formula & symmetry & functional & remark & result \\
\hline
In$_2$Rh$_4$Mg$_2$B & I4/mmm, No. 139 & r2SCAN & - & real part of the relative permittivity at 633 nm -1.7; ε″(633 nm) 13 \\
SnCdCuO$_4$ & Imma, No. 74 & r2SCAN+U & - & electron occupation of the 3d subshell per copper atom 9.2; centre of gravity of the occupied Cu 3d states with respect to the top of the valence band -3.13 eV; electron occupation of the 4d subshell per cadmium atom 9.9; centre of gravity of the occupied Cd 4d states with respect to the top of the valence band -6.70 eV; electron occupation of the 5s subshell per tin atom 0.6; centre of gravity of the occupied Sn 5s states with respect to the top of the valence band -6.51 eV \\
Ga$_8$PdLa$_2$ & P4/mmm, No. 123 & r2SCAN & - & bare plasma frequency ω$_{pl}$ 4.58 eV; Fermi-surface rms average of v$_F$ 6.44 ×10⁵ m/s; bulk resistivity × electron mean free path 16.4 ×10⁻¹⁶ Ω m²; smallest intraband plasma frequency 3.16 eV; largest intraband plasma frequency 5.15 eV; resistivity scaling figure of merit ρλ for the best axis 13.2 ×10⁻¹⁶ Ω m² \\
La3Si2N3O4 & I-4m2 & r2SCAN+D3(BJ)-ATM & doubtful: it includes the strain energy of another functional's geometry & formation energy from the elements -2.48 eV atom⁻¹ \\
MnZr$_3$N & Cmcm, No. 63 & r2SCAN & - & atomic volume 17.3 Å^3/atom \\
Cd$_4$PdPt & P4/mmm, No. 123 & PET-OMat-S (machine-learned potential) & - & arithmetic mean of the Voigt and Reuss shear moduli 9.49 GPa; polycrystalline Young's modulus (Hill) 27.27 GPa; elastic stiffness coefficient c$_{11}$ 84.29 GPa; elastic stiffness coefficient c$_{12}$ 66.81 GPa; elastic stiffness coefficient c$_{13}$ 65.86 GPa; elastic stiffness coefficient c$_{33}$ 83.73 GPa \\
ZrHf$_2$GeO$_8$ & I$\bar{4}$2m, No. 121 & r2SCAN & - & optical dielectric constant 4.61; lowest optic-mode frequency ω$_{opt}$,min 88 cm-1; highest Γ-point phonon frequency including LO–TO splitting 795 cm-1 \\
Pnma GeSe(100) on Fm-3m CaO(100) & - & r2SCAN+rVV10 with HSE06 band edges & - & valence band lineup (GeSe measured from CaO) 2.00 eV; conduction band lineup (GeSe measured from CaO) -1.98 eV \\